Simulation summary

1. Nowotny–Juza LiMgAs, As-site Ge: the study of a defect in DD-RSH-CAM (with r²SCAN+rVV10's lattice and size correction) E$_C$ − E$_D$ (DD-RSH-CAM) 1.81 eV, DD-RSH-CAM acceptor ionisation energy of the defect, measured from the valence band edge 0.76 eV, distance of the deepest charge transition level from the closer band edge, calculated with DD-RSH-CAM 0.76 eV